formula  theory  result
Ti5Si3(10-10) on BaZnF4(010)  r2SCAN+rVV10  shortest distance across the interface 2.02 Å; potential step due to the interface dipole 1.68 eV
Pbcn Mo2C(010) on R-3m MgCN2(01-12)  r2SCAN+rVV10  shortest distance across the interface 2.28 Å; potential step due to the interface dipole 1.04 eV
LaPd3(100) on MgO(100)  r2SCAN+rVV10  shortest distance across the interface 2.38 Å; potential step due to the interface dipole 1.53 eV
PtSe2(0001) on AgCoO2(0001)  r2SCAN+rVV10  shortest distance across the interface 2.41 Å; potential step due to the interface dipole 0.319 eV
I4/mmm In(101) on I41/amd ZrSiO4(100)  r2SCAN+rVV10  shortest distance across the interface 2.37 Å; potential step due to the interface dipole -0.22 eV
V3Sn(100) on hexagonal CdS(11-20)  r2SCAN+rVV10  shortest distance across the interface 2.24 Å; potential step due to the interface dipole -1.01 eV
P63/mcm Hf5Al3N(10-10) on P21/c Ca3WO6(010)  r2SCAN+rVV10  shortest distance across the interface 2.05 Å; potential step due to the interface dipole 1.49 eV
Pm-3m AuZn(111) on R-3m TlSbTe2(0001)  r2SCAN+rVV10  shortest distance across the interface 2.75 Å; potential step due to the interface dipole 0.953 eV
TaP(001) on Cu(100), fit 3  r2SCAN+rVV10  shortest distance across the interface 2.42 Å
Mo2C(010) on LiAlSi(110)  r2SCAN+rVV10  shortest distance across the interface 1.95 Å; potential step due to the interface dipole 0.78 eV
Al(100) on CaH2(011), fit 3  r2SCAN+rVV10  shortest distance across the interface 1.75 Å; potential step due to the interface dipole 1.37 eV
YB2(10-11) on BeSe(100)  r2SCAN+rVV10  shortest distance across the interface 1.83 Å; potential step due to the interface dipole -1.18 eV
Au(110) on hexagonal CdS(10-10)  r2SCAN+rVV10  shortest distance across the interface 2.43 Å; potential step due to the interface dipole 0.0605 eV
I4/mmm MoSi2(001) on Ia-3 La2O3(110)  r2SCAN+rVV10  shortest distance across the interface 1.64 Å; potential step due to the interface dipole 2.56 eV
NbAs(001) on Y2C(10-14)  r2SCAN+rVV10  shortest distance across the interface 2.11 Å
I41md NbP(101) on P21/c As2Se3(010)  r2SCAN+rVV10  shortest distance across the interface 2.36 Å; potential step due to the interface dipole -0.28 eV